First-principles data

Crystal & Symmetry & System & Method & Result \\
\hline
MgZn₂S₃ & I4̄m2 & under +1.5% shear between [001] and [110] & MS0 & strain-induced change in total energy 0.483 meV per atom; shear component of the stress tensor 0.567 GPa \\
4H-SiC & P63mc & -2.4% biaxial strain in the (0001) plane & PET-OMat-S (machine-learned potential) & strain-induced change in total energy 23.11 meV per atom; average in-plane stress (σ_xx + σ_yy)/2 (tensile > 0) -15.34 GPa \\
L12 TaCo₃ & - & (111) in-plane biaxial strain of +2.4% & PET-MAD-S 1.6 (machine-learned potential) & strain-induced change in total energy 21.32 meV per atom; average in-plane stress (σ_xx + σ_yy)/2 (tensile > 0) 11.65 GPa \\
ordered InSbS₁.₅Se₁.₅ & R3m & +2% biaxial strain in (0001), no Poisson relaxation & rVV10 & strain-induced change in total energy 7.488 meV per atom; average in-plane stress (σ_xx + σ_yy)/2 (tensile > 0) 2.226 GPa \\
V₃Mn₄Si & R3̄m & -1% strain applied along the [11̄00] axis & PET-OMat-S (machine-learned potential) & strain-induced change in total energy 1.126 meV per atom; longitudinal stress in uniaxial tension (+) or compression (−) -3.094 GPa \\
ordered Cs₀.₅K₀.₅AgO₂ & C2 & -3% biaxial strain in (001), no Poisson relaxation & GGA-PBEsol & strain-induced change in total energy 6.554 meV per atom; average in-plane stress (σ_xx + σ_yy)/2 (tensile > 0) -1.712 GPa \\
Zn₃SSeTe & Cm & under +2.25% shear between [001] and [010] & Stillinger-Weber (force field) & strain-induced change in total energy 1.500 meV per atom; shear component of the stress tensor 0.906 GPa \\
BaS₃ & P4̄2₁m & (001) in-plane biaxial strain of +1% & GGA-PBEsol & strain-induced change in total energy 1.157 meV per atom; average in-plane stress (σ_xx + σ_yy)/2 (tensile > 0) 0.822 GPa \\